Computed values

Sr2PtGa3 (space group P-6m2) was studied in r2SCAN, where its conventional cell volume equals 150.4 Å³, its number of atoms in the cell equals 6 and its volume per atom equals 25.06 Å³.
Ba<sub>2</sub>MgP<sub>2</sub> (space group #36) was studied in PBEsol, where its volume of the unit cell equals 588.8 Å³ and its number of atoms in the cell equals 20.
Na<sub>2</sub>ZnH<sub>2</sub>Te (space group #59) was studied in r2SCAN+rVV10, where its volume of the conventional unit cell (12 atoms) equals 231.1 Å³ and its volume per atom equals 19.26 Å³.
Within r2SCAN, ScFeGeH (space group P4/nmm) is found to have a unit cell volume (Z = 2) of 101.0 Å³ and a volume per atom of 12.62 Å³.
C22H28CuN2O10 (space group P-1) was studied in r2SCAN+rVV10, where its volume of the conventional unit cell (Z = 1) equals 558.2 Å³.
Within PBEsol, ordered Sn<sub>0.5</sub>Si<sub>0.5</sub>O<sub>2</sub> (space group #160) (remark: doubtful: the cells may differ in a second way, such as a distortion that only some of them made, so their differences needn't come from the stated change) is found to have a unit cell volume (hexagonal axes, 72 atoms) of 1322 Å³.
SrZn<sub>2</sub>Bi<sub>2</sub> (space group #164) was studied in r2SCAN+SOC, where its conventional cell volume equals 146.5 Å³ and its number of atoms in the cell equals 5.
Within PBE, CaSO<sub>3</sub> (space group #11) is found to have a cell volume V of 131.8 Å³, a number of atoms in the cell of 10 and a volume per atom of 13.18 Å³.
Si<sub>7</sub>C (space group #215) was studied in LDA, where its cell volume equals 134.0 Å³ and its number of atoms in the cell equals 8.
TlSnPS<sub>4</sub> (space group #33) was studied in r2SCAN+rVV10, where its unit cell volume equals 690.2 Å³, its number of atoms in the cell equals 28 and its volume per atom equals 24.65 Å³.
Within r2SCAN, CaHoCuSe<sub>3</sub> (space group #63) is found to have a volume of the unit cell (Z = 4) of 552.5 Å³.
Within r2SCAN, Ta<sub>2</sub>Ru<sub>3</sub>Zn (space group #123) is found to have a unit cell volume of 90.06 Å³ and a number of formula units Z of 1.
Within r2SCAN, ThPaN2 (space group R-3m) is found to have a unit cell volume (hexagonal axes, Z = 3) of 193.3 Å³ and a volume per atom of 16.11 Å³.
Bi<sub>2</sub>Si<sub>4</sub>O<sub>11</sub> (space group #1) was studied in r2SCAN, where its cell volume V (17 atoms) equals 306.9 Å³.
Within PBEsol, CaWO<sub>3</sub> (space group #221) is found to have a unit cell volume of 60.96 Å³ and a number of formula units Z of 1.
Within PBEsol, Ce<sub>2</sub>Si<sub>7</sub> (space group #65) is found to have a volume of the unit cell (18 atoms) of 303.1 Å³.
Within PBEsol, NbPtCuAl (space group #216) is found to have a volume of the unit cell (Z = 4) of 236.9 Å³.
Within LDA, Fe3RhN (space group Pm-3m) is found to have a cell volume V of 50.72 Å³, a number of atoms in the cell of 5 and a volume per atom of 10.14 Å³.
PtIn (space group #221) was studied in HSE06, where its conventional cell volume equals 35.30 Å³ and its number of atoms in the cell equals 2.
Ni<sub>3</sub>Re<sub>4</sub>O<sub>12</sub> (space group #204) was studied in PBE, where its unit cell volume (Z = 2) equals 403.6 Å³.
Within optB86b-vdW, BaSb2Te4 (space group R-3m) is found to have a cell volume (hexagonal axes, 21 atoms) of 741.8 Å³.
CuInSn<sub>2</sub>SiN<sub>4</sub> (space group #14) was studied in r2SCAN+rVV10, where its cell volume V (36 atoms) equals 531.4 Å³.
Y<sub>6</sub>IrO<sub>12</sub> (space group #148) was studied in r2SCAN, where its volume of the conventional unit cell (hexagonal axes, Z = 3) equals 768.4 Å³.
Sr<sub>2</sub>(NO<sub>3</sub>)(OH)<sub>3</sub> (space group #189) was studied in PBE, where its conventional cell volume (12 atoms) equals 139.7 Å³ and its volume per atom equals 11.64 Å³.
Within MACE-MPA-0 (machine-learned potential), WP (space group #225) is found to have a cell volume V (8 atoms) of 121.3 Å³.
Within PBEsol, HfPd (space group #63) is found to have a unit cell volume of 144.8 Å³ and a number of atoms in the cell of 8.
Hg5S2SeTe2 (space group R3m) was studied in PBEsol, where its volume of the conventional unit cell (hexagonal axes) equals 886.5 Å³, its number of atoms in the cell equals 30 and its volume per atom equals 29.55 Å³.
Within PBEsol, NiCu<sub>2</sub>Al (space group #10) is found to have a volume of the unit cell of 46.71 Å³ and a number of atoms in the cell of 4.
Cr<sub>2</sub>Pt<sub>9</sub>Zn (space group #123) was studied in r2SCAN, where its volume of the conventional unit cell (Z = 1) equals 177.5 Å³.
Within r2SCAN, Cu<sub>3</sub>TaO<sub>4</sub> (space group #121) is found to have a unit cell volume (16 atoms) of 199.2 Å³.
MnFeCo<sub>2</sub>Ni<sub>4</sub> (space group #25) was studied in PBEsol, where its unit cell volume equals 85.35 Å³, its number of atoms in the cell equals 8 and its volume per atom equals 10.67 Å³.
ordered HgS<sub>0.5</sub>Se<sub>0.5</sub> (space group #115) was studied in PW91, where its unit cell volume equals 115.4 Å³ and its number of atoms in the cell equals 4.